Computed values

YNi$_{5}$P$_{2}$ (Immm) / r2SCAN / electrons per atom (filled shells, Y 4d) 2.3 / band centre from the Fermi level (filled shells, Y 4d) -3.18 eV / electrons per atom (filled shells, Ni 3d) 8.8 / band centre from the Fermi level (filled shells, Ni 3d) -2.29 eV / electrons per atom (filled shells, P 3p) 3.8 / band centre from the Fermi level (filled shells, P 3p) -5.47 eV
GaP (P4$_{2}$/mnm) / r2SCAN / electrons per atom (filled shells, Ga 4s) 1.0 / band centre from the valence band top (filled shells, Ga 4s) -7.15 eV / electrons per atom (filled shells, Ga 4p) 1.8 / electrons per atom (filled shells, P 3p) 3.7 / band centre from the valence band top (filled shells, P 3p) -3.01 eV
TlPbDyBr$_{6}$ (P$\bar{3}$1c) / r²SCAN+rVV10 / electrons per atom (filled shells, Dy 5d) 1.7 / electrons per atom (filled shells, Br 4p) 5.4 / band centre from the valence band top (filled shells, Br 4p) -1.85 eV
C$_{28}$H$_{30}$N$_{4}$O$_{4}$ (P$\bar{1}$) / r²SCAN+rVV10 / electrons per atom (filled shells, C 2p) 2.8 / band centre from the valence band top (filled shells, C 2p) -4.94 eV / electrons per atom (filled shells, H 1s) 0.7 / band centre from the valence band top (filled shells, H 1s) -5.46 eV / electrons per atom (filled shells, O 2p) 4.6 / band centre from the valence band top (filled shells, O 2p) -4.08 eV
TlSc(SO$_{4}$)$_{2}$ (P$\bar{3}$m1) / r2SCAN / electrons per atom (filled shells, S 3p) 1.2 / band centre from the valence band top (filled shells, S 3p) -6.08 eV / electrons per atom (filled shells, O 2p) 4.9 / band centre from the valence band top (filled shells, O 2p) -2.76 eV
Rb$_{2}$NaRh$_{3}$F$_{12}$ (R$\bar{3}$m) / r2SCAN / electrons per atom (filled shells, Rb 4p) 6.0 / band centre from the valence band top (filled shells, Rb 4p) -9.52 eV / electrons per atom (filled shells, Rh 4d) 7.0 / band centre from the valence band top (filled shells, Rh 4d) -2.13 eV / electrons per atom (filled shells, F 2p) 5.6 / band centre from the valence band top (filled shells, F 2p) -4.39 eV
K$_{2}$Rh$_{2}$GeO$_{6}$ (C2/m) / r2SCAN / electrons per atom (filled shells, Ge 4p) 0.9 / band centre from the valence band top (filled shells, Ge 4p) -5.76 eV / electrons per atom (filled shells, O 2p) 4.9 / band centre from the valence band top (filled shells, O 2p) -4.03 eV
Zn$_{2}$FeAl$_{3}$O$_{8}$ (R$\bar{3}$m) / r²SCAN+U / electrons per atom (filled shells, Zn 3d) 9.9 / band centre from the valence band top (filled shells, Zn 3d) -4.48 eV / electrons per atom (filled shells, Fe 3d) 5.6 / band centre from the valence band top (filled shells, Fe 3d) -5.77 eV / electrons per atom (filled shells, Al 3p) 0.7 / band centre from the valence band top (filled shells, Al 3p) -4.35 eV
delta-GeS$_{2}$ (I4$_{1}$/acd) / r²SCAN+rVV10 / electrons per atom (filled shells, Ge 4s) 1.2 / band centre from the valence band top (filled shells, Ge 4s) -9.90 eV / electrons per atom (filled shells, Ge 4p) 2.2 / electrons per atom (filled shells, S 3p) 4.5 / band centre from the valence band top (filled shells, S 3p) -2.20 eV
La$_{4}$CoBiSb (Cmcm) / r²SCAN+rVV10 / electrons per atom (filled shells, Sb 5p) 3.8 / band centre from the Fermi level (filled shells, Sb 5p) -2.52 eV
LiLaTiO$_{4}$ (P4/nmm) / r2SCAN / electrons per atom (filled shells, O 2p) 4.9 / band centre from the valence band top (filled shells, O 2p) -2.05 eV
La$_{2}$CePt$_{3}$Sn$_{3}$ (Amm2) / r2SCAN / electrons per atom (filled shells, Ce 4f) 1.2 / band centre from the Fermi level (filled shells, Ce 4f) -0.50 eV / electrons per atom (filled shells, Pt 5d) 8.9 / band centre from the Fermi level (filled shells, Pt 5d) -3.76 eV / electrons per atom (filled shells, Sn 5s) 1.4 / band centre from the Fermi level (filled shells, Sn 5s) -7.89 eV
SrAg$_{2}$InS$_{4}$ (I$\bar{4}$2m) / r2SCAN / electrons per atom (filled shells, Ag 4d) 9.7 / band centre from the Fermi level (filled shells, Ag 4d) -4.10 eV / electrons per atom (filled shells, In 5s) 1.0 / band centre from the Fermi level (filled shells, In 5s) -6.84 eV / electrons per atom (filled shells, In 5p) 1.6 / electrons per atom (filled shells, S 3p) 4.9
Ba$_{2}$NiMnClF$_{7}$ (P2$_{1}$/m) / r²SCAN+U / electrons per atom (filled shells, Cl 3p) 5.7 / band centre from the valence band top (filled shells, Cl 3p) -2.85 eV / electrons per atom (filled shells, F 2p) 5.8 / band centre from the valence band top (filled shells, F 2p) -4.05 eV
LaRhAsF (P4/nmm) / r2SCAN / electrons per atom (filled shells, La 5d) 1.6 / band centre from the Fermi level (filled shells, La 5d) -3.65 eV / electrons per atom (filled shells, La 4f) 0.2 / band centre from the Fermi level (filled shells, La 4f) -2.71 eV / electrons per atom (filled shells, Rh 4d) 8.2 / band centre from the Fermi level (filled shells, Rh 4d) -3.22 eV
LiAg2LaCl6 (R3) / r²SCAN+rVV10 / electrons per atom (filled shells, Ag 4d) 9.9 / band centre from the valence band top (filled shells, Ag 4d) -1.77 eV / electrons per atom (filled shells, La 5d) 1.5 / electrons per atom (filled shells, La 4f) 0.2 / band centre from the valence band top (filled shells, La 4f) -2.09 eV / electrons per atom (filled shells, Cl 3p) 5.5
C$_{14}$H$_{17}$N$_{3}$O$_{4}$S (P$\bar{1}$) / r²SCAN+rVV10 / electrons per atom (filled shells, N 2p) 3.6 / band centre from the valence band top (filled shells, N 2p) -5.92 eV / electrons per atom (filled shells, S 3p) 4.5 / band centre from the valence band top (filled shells, S 3p) -1.81 eV
HfTi$_{2}$Ni$_{2}$Pd$_{2}$As$_{4}$ (Pm) / r2SCAN / electrons per atom (filled shells, Hf 5d) 3.1 / band centre from the Fermi level (filled shells, Hf 5d) -3.41 eV / electrons per atom (filled shells, Ti 3d) 2.9 / band centre from the Fermi level (filled shells, Ti 3d) -2.31 eV / electrons per atom (filled shells, Ni 3d) 8.9 / band centre from the Fermi level (filled shells, Ni 3d) -2.44 eV
La$_{2}$Ir$_{3}$AuAs$_{4}$ (P$\bar{4}$m2) / r2SCAN / electrons per atom (filled shells, La 5d) 2.2 / band centre from the Fermi level (filled shells, La 5d) -2.96 eV / electrons per atom (filled shells, La 4f) 0.2 / band centre from the Fermi level (filled shells, La 4f) -1.85 eV / electrons per atom (filled shells, Ir 5d) 7.9 / band centre from the Fermi level (filled shells, Ir 5d) -3.00 eV
CsRb$_{2}$SbI$_{6}$ (R3) / r²SCAN+rVV10 / electrons per atom (filled shells, Cs 5p) 6.0 / band centre from the valence band top (filled shells, Cs 5p) -7.50 eV / electrons per atom (filled shells, Rb 4p) 6.0 / band centre from the valence band top (filled shells, Rb 4p) -10.06 eV / electrons per atom (filled shells, Sb 5s) 2.0 / band centre from the valence band top (filled shells, Sb 5s) -7.81 eV
Zr2Ag (I4/mmm) / r2SCAN / electrons per atom (filled shells, Zr 4d) 3.1 / band centre from the Fermi level (filled shells, Zr 4d) -1.63 eV / electrons per atom (filled shells, Ag 4d) 9.7 / band centre from the Fermi level (filled shells, Ag 4d) -5.47 eV
Ta$_{2}$Ni$_{3}$Si (P6$_{3}$/mmc) / r2SCAN / electrons per atom (filled shells, Ta 5d) 4.1 / band centre from the Fermi level (filled shells, Ta 5d) -2.61 eV / electrons per atom (filled shells, Ni 3d) 8.8 / band centre from the Fermi level (filled shells, Ni 3d) -2.59 eV / electrons per atom (filled shells, Si 3p) 3.2 / band centre from the Fermi level (filled shells, Si 3p) -4.51 eV
Y$_{5}$ZrP$_{6}$ (C2/m) / r2SCAN / electrons per atom (filled shells, Y 4d) 2.0 / electrons per atom (filled shells, Zr 4d) 2.8 / electrons per atom (filled shells, P 3p) 4.0 / band centre from the Fermi level (filled shells, P 3p) -2.94 eV
ThFeAsN (P4/nmm) / r2SCAN / electrons per atom (filled shells, Th 6d) 1.9 / band centre from the valence band top (filled shells, Th 6d) -3.47 eV / electrons per atom (filled shells, Th 5f) 0.7 / band centre from the valence band top (filled shells, Th 5f) -2.23 eV / electrons per atom (filled shells, Fe 3d) 6.7 / band centre from the valence band top (filled shells, Fe 3d) -2.92 eV